Computed values

According to DFT (r2SCAN), LaNi5B2 (space group Immm) has an absorption cross section per unit volume of a small sphere in water from 400 to 700 nm of 15 μm²/μm³ and an absorption cross section per unit volume of a small sphere in water from 700 to 1350 nm of 3.7 μm²/μm³. According to DFT (r2SCAN), Pt2CuAl (space group P4/mmm, no. 123) has a formation energy per atom of -0.75 eV per atom. According to r2SCAN+rVV10, Cs4CuAgAs2 (space group C2/m, no. 12) has an energy above the convex hull of 2 meV per atom, a cohesion energy of 2.54 eV per atom and a ρ_calc of 5.11 g/cc. At the DFT (r2SCAN) level, CoZr6Cl15 (space group Im-3m, no. 229) (600 K) shows a heat capacity at constant volume (C_v) of 1.65 MJ/(m³ K) and a third-order force as a percentage of the second-order force for classical thermal displacements of 26. At the PET-MAD-S 1.6 (machine-learned potential) level, FrRb2NbTe4 (space group I-42m, no. 121) shows a V/N of 45.9 Å3/atom. According to r2SCAN+rVV10, BiGaO2 (space group P1, no. 1) has a net magnetic moment μ of 0.00 Bohr magnetons per atom. According to r2SCAN+rVV10 with HSE06 band edges, the quartz-structured GeO2(0001)–Ir(001) interface has an n-type Schottky barrier of 1.07 eV. At the DFT (r2SCAN) level, CaEu2(BO3)2 (space group C2/m, no. 12) shows an energy above the convex hull of 18 meV per atom, a cohesion energy of 6.33 eV per atom and a ρ_calc of 5.61 g/cc. At the DFT (r2SCAN) level, Mg3HfTi2N6 (space group C2/m, no. 12) shows a formation energy per atom of -1.58 eV per atom. At the r2SCAN+rVV10 level, La4BiPS2 (space group P2/m, no. 10) shows a L* (CIELAB colour) of 59, a redness (a*) of -3, a CIELAB b* of -3 and a chroma C* of 4. According to r2SCAN+rVV10, Ca4TeSe3 (space group P2/c, no. 13) has an energy separation between the two highest valence bands of 0.00 eV. At the DFT (r2SCAN) level, BaAgZnF6 (space group C2, no. 5) shows an average silver spin moment with its induced spin polarisation included of 1 Bohr magnetons. At the r2SCAN+rVV10 level, CaSnS2F (space group P4/nmm) shows a V_zz(F) of 1.54 ×10²¹ V/m² and a quadrupole asymmetry parameter for fluorine of 0.00. At the hybrid DFT (HSE06) level, LiGeS2 (space group P-1, no. 2) shows a calculated E_gap of 2.98 eV. According to r2SCAN+rVV10, (CO2)2(SO3) (space group C2) has a ρ_calc of 1.99 g/cc, an energy relative to competing phases of 41 meV per atom and a cohesion energy of 5.10 eV per atom. At the r2SCAN+rVV10 with HSE06 band edges level, a TiN(100)/hexagonal Si3N4(10-10) stack (remark: this method failed a lab check: a barrier's change between two metals on one substrate) shows an n-type Schottky barrier of 3.30 eV and a p-type Schottky barrier of 2.49 eV. According to r2SCAN+rVV10, a CdSnP2(100)/CaS(100) junction has a work per unit area to separate the interface into two free surfaces of 0.36 J/m2, a minimum atom–atom distance between film and substrate of 2.92 angstrom and an interface dipole barrier of 0.18 eV. According to r2SCAN+rVV10, Ba2SrBi2 (space group P-3m1, no. 164) has a V_zz(Ba) of -1.78 ×10²¹ V/m², a quadrupole asymmetry parameter for barium of 0.00, an unsigned quadrupole coupling constant (QCC) of Ba of 10.2 MHz, a position of the highest-frequency peak in the barium NQR spectrum of 5.08 MHz, a V_zz(Sr) of 3.40 ×10²¹ V/m² and a quadrupole asymmetry parameter for strontium of 0.00. According to r2SCAN+U, Ba2LaTi2O7 (space group I4/mmm, no. 139) has a modulus of rigidity (G) of 67.7 GPa, a modulus of elasticity of 174 GPa, a Poisson's ratio σ of 0.29, a ρ_calc of 6.12 g/cc, a bulk modulus B of 136 GPa and an A^U of 0.36. At the hybrid DFT (HSE06) level, CuAl4Sb4Te (space group Cm) shows a calculated E_gap of 0.00 eV. At the DFT (r2SCAN) level, Na3RhH4 (space group Cmcm, no. 63) shows a V/N of 13.3 Å3/atom. According to DFT (r2SCAN), LaY2Pd4Ga2 (space group C2/m, no. 12) has a L* (CIELAB colour) of 77, a redness (a*) of 2, a CIELAB b* of 13 and a chroma C* of 13. According to r2SCAN+rVV10, K2Pb3Br8 (space group C2/m, no. 12) has a first-neighbor distance r(Pb–Br) of 2.95 angstrom and a first-neighbor distance r(K–Br) of 3.24 angstrom. According to r2SCAN+rVV10, a RbLuSe2(10-14)/CsAu(110) junction has a work per unit area to separate the interface into two free surfaces of 0.42 J/m2, a minimum atom–atom distance between film and substrate of 2.94 angstrom and an interface dipole barrier of 0.67 eV.